Calculated properties

Task: estimate the r²SCAN result for In6Au4Sr (space group No. 121).
Answer: CIE L* 88, CIE a* -1, CIELAB b* 3 and C*_ab 3

Q: What does HSE give for CuAl (space group No. 191)?
A: The frequency of the lowest Γ-point optical mode (negative values denote imaginary frequencies) is 66.22 cm⁻¹.

Q: What does r²SCAN+rVV10 give for C6H5Cl3Se (space group No. 2)?
A: The E(VB) − E(VB−1) is 0.01 eV.

Task: estimate the r²SCAN result for AgNi2RhMg4 (space group No. 166).
Answer: density ρ 5.911 g cm⁻³, mean NN distance 2.630 Å, unit cell dimension a 4.385 Å, length of lattice vector c 21.53 Å and average distance between Ni and its 14 nearest neighbours 2.866 Å

Task: estimate the r²SCAN+U result for CeNaFr2I6 (space group No. 225).
Answer: magnetic moment at the Ce site 1.03 μ_B

Q: What does r²SCAN give for AlGa3Ag (space group No. 186)?
A: The E_f is 0.08 eV atom⁻¹.

Task: estimate the r²SCAN result for Zn2HgCs2H6 (space group No. 2).
Answer: average Bader volume of Cs 40.3 Å^3, average Bader volume of Hg 45.5 Å^3, average Bader volume of Zn 17.4 Å^3 and average Bader volume of H 12.8 Å^3

Task: estimate the r²SCAN result for Au substituting for Fe in Mn3FeSi4 (space group R3) (1 in 4).
Answer: density of states within about 0.4 eV of the Fermi energy 0.449 states/eV per atom, spin polarisation near the Fermi level -40.33 %, net spin magnetisation per cell 27.05 μ_B and largest on-site spin moment 2.341 μ_B

Task: estimate the r²SCAN result for LaBa2SbO6 (space group No. 12).
Answer: upper limit of the phonon spectrum 721 cm⁻¹, average phonon frequency ⟨ω⟩ 276 cm⁻¹, first-moment Debye temperature 530 K, largest frequency gap in the phonon band structure 77 cm⁻¹, zero-point vibrational energy 51.4 meV atom⁻¹ and gravimetric heat capacity at constant volume (298 K) 0.329 kJ/(kg K)

Task: estimate the r²SCAN with HSE06 band edges result for Cl on O's site in karrooite (MgTi2O5) (space group Cmcm) (site 8f at 0 0.05 0.11, in the growth that favours it most) (remark: further charges may be stable).
Answer: ΔE_f(q = +1) with the Fermi energy at the VBM -1.89 eV and ΔE_f(q = 0) with the Fermi energy at the VBM 2.08 eV

Q: What does GGA-PBEsol give for GaPdMg (space group No. 189)?
A: The density of states within about 0.2 eV of the Fermi energy is 0.353 states/eV per atom, the G_VRH is 45.58 GPa, the E_VRH is 118.8 GPa, the elastic stiffness constant C11 is 179.7 GPa, the elastic stiffness constant C12 is 80.51 GPa and the elastic stiffness constant C13 is 72.23 GPa.

Task: estimate the r²SCAN result for Zn3AgPt12 (space group No. 123).
Answer: reflectance at 450 nm 61 %, reflectance at 550 nm 68 %, reflectance at 633 nm 69 % and reflectance at 650 nm 69 %